Calculated properties

Calculations on WSe2 on HfSSe with r2SCAN+rVV10 with HSE06 band edges yield a band offset CBM(top layer) − CBM(bottom layer) of 1.24 eV. Calculations on a vertical ZrNI/GeBi2Te4 heterostructure of monolayers with r2SCAN+rVV10 with HSE06 band edges yield a band offset CBM(top layer) − CBM(bottom layer) of 0.438 eV. Calculations on PtSeTe on BiITe with r2SCAN+rVV10 with HSE06 band edges yield a band offset CBM(top layer) − CBM(bottom layer) of 0.869 eV. Calculations on a vertical ZrSeS/WSTe heterostructure of monolayers with r2SCAN+rVV10 with HSE06 band edges (remark: unreliable, as it has next to no gap) yield a band offset CBM(top layer) − CBM(bottom layer) of -1.39 eV. Calculations on PtTeSe on ZrSe2 with r2SCAN+rVV10 with HSE06 band edges yield a band offset CBM(top layer) − CBM(bottom layer) of 0.354 eV.